{"formula": "monoclinic MgIn2Se4", "sg": "C2/m", "case": "gap: G0W0, wavelength: 589, thickness: 500", "xc": "r2SCAN+rVV10 with independent particles and G0W0's gap, at long wavelengths", "index of refraction n(λ → ∞) at the independent-particle level": 2.45, "static birefringence Δn (IPA)": 0.051}
{"formula": "tetragonal SiGe2N4", "sg": "I-42d", "case": "Ga_{Ge} center, 1 in 8", "xc": "DFT-r2SCAN", "M_tot per cell [Bohr magnetons]": 0.999, "maximum spin magnetic moment on a single atom [Bohr magnetons]": 0.088}
{"formula": "tetragonal BaMn2SiP", "sg": "P4/mmm", "xc": "DFT-r2SCAN", "ρ_calc [g cm⁻³]": 4.82, "energy above the convex hull of competing phases [meV atom⁻¹]": 77, "energy of cohesion [eV/atom]": 3.99, "DOS at EF [per eV per atom]": 0.27}
{"formula": "orthorhombic In3IBr2", "sg": "Cmcm", "xc": "r2SCAN+rVV10", "V/N [A^3/atom]": 33}
{"formula": "Ba3ZnCd2", "sg": "P-3m1", "xc": "DFT-PBEsol", "polycrystalline longitudinal elastic wave velocity vl [km s⁻¹]": 2.815, "shear sound speed (polycrystalline) [km s⁻¹]": 1.645, "Debye temperature from elastic wave velocities [K]": 166.7}
{"formula": "Cs2LuInCl6", "sg": "I4/m", "xc": "r2SCAN+rVV10", "magnetic moment per atom [Bohr magnetons per atom]": 0.0}
{"formula": "orthorhombic YRuGa", "sg": "Pnma", "xc": "DFT-r2SCAN", "magnetic moment per atom [Bohr magnetons per atom]": 0.0}
{"formula": "half-Heusler TiPtGe", "case": "at 3 GPa", "xc": "PET-OMAD-S (machine-learned potential)", "GH [GPa]": 60.40, "VRH Young's modulus [GPa]": 162.2, "C11 [GPa]": 224.1, "C12 [GPa]": 145.2, "C44 [GPa]": 80.38, "Hill-averaged Poisson ratio": 0.342}